YAg2Al3 [P6/mmm] by r²SCAN => shear elastic modulus 62.1 GPa, Young's modulus of elasticity 154 GPa, Poisson's ratio (μ) 0.24, ρ 5.72 g/cc, bulk modulus (K) 98.4 GPa, universal anisotropy factor A$_{U}$ 0.01
K2RbCs3F6 [C2/m] by r²SCAN => mean Bader basin volume V$_{Bader}$ of Cs 34.4 Å³, mean Bader basin volume V$_{Bader}$ of Rb 26.3 Å³, mean Bader basin volume V$_{Bader}$ of K 20.6 Å³, mean Bader basin volume V$_{Bader}$ of F 18.3 Å³
melilite-type Dy$_{2}$Be$_{2}$GeO$_{7}$ by r²SCAN => largest phonon frequency in the Brillouin zone 1033 cm-1, highest zone-centre LO frequency 1026 cm-1, average phonon wavenumber 446 cm-1, θ$_{D}$ (from mean phonon frequency) 856 K, largest gap in the phonon spectrum 58 cm-1, phonon zero-point energy E$_{ZP}$ 83.0 meV atom⁻¹
double perovskite NaNd$_{2}$IrO$_{6}$ by r²SCAN => M$_{tot}$ (excl. 4f) 0.00 μB per formula unit
NaYRuH6 [F-43m], Co on Ru's site by r2SCAN with HSE06 band edges (remark: further charges may be stable) => zero-phonon line for hole capture in charge state 0 3.12 eV, Franck–Condon shift for hole capture at charge 0 0.65 eV, average phonon energy for hole capture in charge state 0 135 meV, classical activation energy for non-radiative capture of a hole by the defect with charge 0 2.38 eV, PL peak position for radiative hole capture by the 0 charge state 2.48 eV
Hf4RuRh3 [I4/mmm], Ta substituting for Hf, 1 in 16 by LDA (remark: doubtful: it includes the strain energy of another functional's geometry) => substitution energy 1.27 eV
Fe$_{2}$CoNi$_{3}$ [Cmmm, no. 65] by r²SCAN => mean atomic volume 11.0 Å³ per atom
IrCoPbO$_{6}$ [P$\bar{3}$1m, no. 162] by HSE => max. atomic spin moment m$_{s}$ 0.930 Bohr magnetons
Gd2CrSbO7 [Imma] by HSE => magnitude of the largest Gd magnetic moment within atomic spheres 6.86 Bohr magnetons, magnitude of the largest Cr magnetic moment within atomic spheres 2.51 Bohr magnetons
Na$_{2}$LiAlP$_{2}$ [Cmce, no. 64], absolute temperature 300 K by r²SCAN => median mean free path of heat-carrying phonons 22 nm, median heat-carrier speed 3.4 km/s, median phonon scattering time for heat-carrying modes 6.1 ps
RhPdGa$_{2}$ [P4/mmm, no. 123] by r²SCAN => plasma frequency ω$_{p}$ 6.50 eV, rms electron group velocity at E$_{F}$ 7.54 ×10⁵ m/s, product of resistivity and mean free path 9.72 ×10⁻¹⁶ Ω m², min. plasma freq. 5.41 eV, largest principal plasma frequency 8.25 eV, product of resistivity and electron mean free path along the most favourable axis 6.47 ×10⁻¹⁶ Ω m²
Bi7Ga2O11 [Cc] by r2SCAN+rVV10 => ρ 8.98 g/cc, formation energy with respect to competing phases 84 meV atom⁻¹, cohesive energy (E$_{coh}$) 4.08 eV per atom, N(E$_{F}$) 0.05 per eV per atom
PbYPuO$_{6}$ [P$\bar{3}$1c, no. 163] by r2SCAN+U => magnitude of the Pu spin magnetic moment with spin-orbit coupling 1.14 Bohr magnetons
shcherbinaite (V$_{2}$O$_{5}$), C$_{\mathrm{O}}$ defect, 2a position with (x, y, z) = (0.25, 0.25, 0.01) by HSE => transition level ε(+4/+3) measured from the VBM 1.44 eV, transition level ε(+4/+3) measured down from the CBM 1.83 eV
Ba$_{2}$Nb$_{2}$O$_{7}$ [Cmc2$_{1}$, no. 36] by r²SCAN => n (E ∥ a) 2.166, index of refraction for b-polarized light 2.024, refractive index for light polarized along the c axis 2.110
Ca$_{2}$Cu$_{3}$AlGe$_{4}$ (112) surface [P$\bar{4}$m2, no. 115] by RPBE => nitrogen adsorption energy calculated with the RPBE functional 0.02 eV